Calculated properties

D022 tantalum trialuminide, at 3 GPa by rev-vdW-DF2 → density of states within about 0.2 eV of the Fermi level 0.150 states/eV per atom
AlB2-type HfB2 (P6/mmm) by PET-MAD-S 1.6 (machine-learned potential) → shear modulus (Hill average) 208.2 GPa, Young's modulus (Hill average) 457.2 GPa, elastic constant C11 457.9 GPa, elastic constant C12 3.28 GPa, elastic constant C13 92.87 GPa, elastic constant C33 414.6 GPa; vs experiment: shear modulus = 223 GPa (ceramic), Young's modulus = 500 GPa (298 K)
WIn (Pm-3m) by PET-MAD-S 1.6 (machine-learned potential) → volume 18.0 Å³/atom
GaGeI3Br2 (P-1) by r2SCAN+D4 → net moment 0.00 μB/atom